Task: estimate the HSE06+SOC result for p-type carriers in NaGaCr2O8 (C2/m).
Answer: max. power factor/τ (T = 300 K) 16 ×10¹⁰ W/(m K² s), max. power factor/τ (T = 600 K) 28 ×10¹⁰ W/(m K² s) and max. power factor/τ (T = 900 K) 35 ×10¹⁰ W/(m K² s)